HSE06 gives Mg₃K₂H₈ (C2/m) a computed smallest direct gap of 4.75 eV and a computed E_gap with SO coupling of 4.41 eV.
r2SCAN gives TiAl₂MgO₆ (R3̄) (remark: without LO-TO splitting) a highest Γ-point phonon frequency of 693 cm^-1.
r2SCAN gives OsSr₂H₆ (Fm3̄m) a ratio of bulk to shear moduli (K/G) of 1.58, a P-wave velocity V_P of 4.23 km/s, a S-wave velocity V_S of 2.48 km/s, a mean sound velocity v_m of 2.75 km/s, a Debye temp. of 355 K and a minimum lattice thermal conductivity κ_min of 0.96 W/mK.
r²SCAN+rVV10 predicts that a statistically disordered mixed crystal of As₂Te₀.₇₂₂Se₂.₂₇₈ (C2/m) has an atomic volume of 25.6 Å^3/atom.
r2SCAN gives AgK₇Si₄O₁₂ (Pm) a rigidity modulus of 22 GPa and a Young's modulus of 59 GPa.
SevenNet-0 (machine-learned potential) gives Ti₄HfN₄ (I4/m) a B_0 of 239 GPa.
r2SCAN gives PuHoK₂O₆ (Fm3̄m) (remark: 4f levels left out) a computed band-gap energy of 2.11 eV.
r²SCAN with spin–orbit coupling gives BaSiTe₃ (P1̄) (remark: The undoped crystal's own electrons and holes change the coefficient by 10 μV/K or more up to 10¹⁸ per cm³ at 900 K, and the second set's often at heavier doping and lower temperature too. Those values hang on the gap, and on giving electrons and holes the same relaxation time. r2SCAN usually makes a gap too narrow. HSE06 gives these bands a gap of 1.43 eV) a ratio of electrical conductivity to relaxation time along the highest-conductivity axis at 600 K without doping of 0.00038 ×10¹⁸ per Ω m s, a ratio of electrical conductivity to relaxation time along the highest-conductivity axis at 900 K without doping of 0.023 ×10¹⁸ per Ω m s, a σ_2/τ (undoped, 600 K) of 0.00014 ×10¹⁸ per Ω m s, a σ_2/τ (undoped, 900 K) of 0.0091 ×10¹⁸ per Ω m s, a σ/τ (no doping, third principal direction, T = 600 K) of 7.8e-05 ×10¹⁸ per Ω m s and a σ/τ (no doping, third principal direction, T = 900 K) of 0.0056 ×10¹⁸ per Ω m s.